Ba2Mg2P3 (space group C2/m), negative charge carriers (e⁻)
functional: HSE06+SOC
absolute Seebeck coefficient S(T = 300 K) at doping level N = 1e+18 cm⁻³: -528 μV K⁻¹
absolute Seebeck coefficient S(T = 300 K) at doping level N = 1e+19 cm⁻³: -331 μV K⁻¹
absolute Seebeck coefficient S(T = 300 K) at doping level N = 1e+20 cm⁻³: -142 μV K⁻¹
absolute Seebeck coefficient S(T = 300 K) at doping level N = 1e+21 cm⁻³: -11 μV K⁻¹

lithium fluorosulfate (space group C2/m), negative charge carriers (e⁻)
functional: r2SCAN+SOC
peak τ-scaled power factor σS²/τ at 300 K: 3.4 ×10¹⁰ W/(m K² s)
peak τ-scaled power factor σS²/τ at 600 K: 9.2 ×10¹⁰ W/(m K² s)
peak τ-scaled power factor σS²/τ at 900 K: 17 ×10¹⁰ W/(m K² s)